Computed values

Compound, Symmetry, Case, Functional, Remark, Result
tetragonal MgHfZrAg, No. 99, -, r²SCAN, -, N(E) within ~0.2 eV of E_F 0.407 states/eV per atom; ⟨v_F⟩ 4.908 10⁵ m/s; direction-averaged ω_p 3.936 eV; intraband plasma energy for polarisation parallel to the basal plane 4.001 eV; Drude plasma frequency for light polarized along c 3.802 eV; orientation-averaged ρλ product 19.81 10⁻¹⁶ Ω m²
CePtSnH2, P63/mmc, -, HSE, -, calculated E_gap 0.00 eV
orthorhombic CuZnSe2, No. 31, -, r²SCAN, -, real part of the relative permittivity at 633 nm -0.40; imaginary permittivity ε″ at 633 nm 1.6
rhombohedral Al2TaO5, No. 166, -, r²SCAN, the magnetic order is undecided, maximum local magnetic moment 0.13 Bohr magnetons; magnetisation μ_0M 0.04 T; magnitude of the spin polarisation P at the Fermi energy 21 %; energy gain of the FM state over the most stable alternative spin configuration 1 meV per magnetic atom
trigonal GaAl2As3, No. 156, -, r²SCAN, -, theoretical density 4.223 g cm⁻³; ⟨d_NN⟩ 2.454 angstrom; lattice parameter along the a axis 4.001 angstrom; lattice constant c 19.77 angstrom; mean distance between the arsenic site and the 4 closest atoms 2.457 angstrom
Li2Tl2Se3S, C2, -, HSE, -, calculated minimum direct energy gap 1.71 eV; calculated band gap with SOC 1.63 eV; calculated minimum direct band gap with spin-orbit coupling 1.63 eV
orthorhombic Ba2YGaTe5, No. 36, valence-band holes, r²SCAN with spin–orbit coupling, "The undoped crystal's own electrons and holes change the coefficient by 10 μV/K or more up to 10¹⁸ per cm³ at 600 K and up to 10¹⁹ at 900 K, and the second set's often at heavier doping and lower temperature too. Those values, of which some even have their sign reversed, hang on the gap, and on giving electrons and holes the same relaxation time. r2SCAN usually makes a gap too narrow. HSE06 gives these bands a gap of 0.82 eV", maximum power factor divided by relaxation time at 300 K with a Seebeck coefficient magnitude of at least 100 μV/K 4.1 ×10¹⁰ W/(m K² s)
LiTa3O8(110) [C2/c]/Sr2SnS4(010) [Ama2], -, -, r²SCAN+rVV10 with HSE06 band edges, -, barrier height for holes going from LiTa3O8 to Sr2SnS4 -2.28 eV; barrier height for electrons going from Sr2SnS4 to LiTa3O8 -0.96 eV
BiAsTeSe2, R3m, electrons, r²SCAN with spin–orbit coupling, "The undoped crystal's own electrons and holes change the coefficient by 10 μV/K or more up to 10¹⁹ per cm³ at 600 K and up to 10¹⁹ at 900 K, and the second set's often at heavier doping and lower temperature too. Those values hang on the gap, and on giving electrons and holes the same relaxation time. r2SCAN usually makes a gap too narrow. HSE06 gives these bands a gap of 0.24 eV", maximum power factor divided by relaxation time at 300 K with a Seebeck coefficient magnitude of at least 100 μV/K 1.5 ×10¹⁰ W/(m K² s); maximum power factor divided by relaxation time at 600 K with a Seebeck coefficient magnitude of at least 100 μV/K 11 ×10¹⁰ W/(m K² s)
orthorhombic Rb2SnO2, No. 19, conduction electrons, HSE06 with spin–orbit coupling, -, max. power factor/τ (T = 300 K) 10 ×10¹⁰ W/(m K² s); max. power factor/τ (T = 600 K) 21 ×10¹⁰ W/(m K² s); max. power factor/τ (T = 900 K) 25 ×10¹⁰ W/(m K² s)
Tl3NbSe2S2, Fmm2, -, r²SCAN+rVV10, -, E_hull 13 meV/atom; cohesive energy of the solid 3.90 eV atom⁻¹; theoretical density 6.61 g cm⁻³; E_form (SOC) -0.671 eV atom⁻¹
rhombohedral GaAlV2O6, No. 146, -, r²SCAN+U, -, in-plane electron effective mass m*_ab 6.9 m₀; effective mass of electrons along the crystallographic c axis 6.4 m₀
Al3Zn/a-Al2O3, -, -, r²SCAN with HSE06 band edges, a learned potential made the glass; doubtful, hole injection barrier 4.72 eV
rhombohedral Ni3Pd2, No. 166, -, GGA-PBEsol, -, rigidity modulus 88 GPa; Young's modulus (Y) 232 GPa
C4H4O5N, P-1, -, r²SCAN+rVV10, -, hydrostatic pressure coefficient of the energy gap 26.7 meV/GPa; calculated slope of E_g versus the natural logarithm of volume -0.49 eV; calculated volume deformation potential of the minimum direct band gap -0.74 eV; bulk modulus 18.5 GPa
monoclinic SrAl4O7, No. 15, V_Sr defect, r²SCAN with HSE06 band edges, further charges may be stable, FWHM at 300 K of the luminescence from electron capture by a centre of charge -1 0.73 eV
amorphous Sn66Zn34 oxide, -, -, r²SCAN+rVV10, a learned potential made the glass, harmonic vibrational heat capacity per unit mass at 500 K 0.469 J/(g K); harmonic vibrational heat capacity per unit mass at 600 K 0.483 J/(g K)
orthorhombic C3H7NO2, No. 33, -, r²SCAN+rVV10, -, electric field gradient V_zz at N 2.68 ×10²¹ V/m²; EFG asymmetry parameter η at the N site 0.30; absolute value of eQV_zz/h at the nitrogen nucleus 1.32 MHz; highest nuclear quadrupole resonance frequency of nitrogen 1.09 MHz
tetragonal La10Ga5Br4, No. 140, -, r²SCAN+rVV10, -, "ε″ (interband, 3 eV) 8.7; ε″ (interband, 5 eV) 5.4"
X2-Y2SiO5(10-1) surface, -, terminated by O over O and Y, r²SCAN, -, γ_surf 1.11 J/m2
orthorhombic LaMg4Ga2, No. 65, -, r²SCAN, -, real part of the relative permittivity at 633 nm -7.1; imaginary permittivity ε″ at 633 nm 27
monoclinic CrNbSe4, No. 10, -, r²SCAN+rVV10, -, plasma frequency 2.08 eV; rms electron group velocity at E_F 5.35 ×10⁵ m/s; λ × ρ_0 62.9 ×10⁻¹⁶ Ω m²; smallest intraband plasma frequency 0.36 eV; largest principal value of ω_p 2.93 eV; ρ × λ (best axis) 32.5 ×10⁻¹⁶ Ω m²
cubic K2YbCuCl6, No. 225, -, r²SCAN+rVV10, -, local magnetic moment on Yb 0.61 Bohr magnetons; local magnetic moment on Cu 0.28 Bohr magnetons
BaIr2Zn, R-3m, -, r²SCAN, -, N(E_F) with SOC 0.66 per eV per atom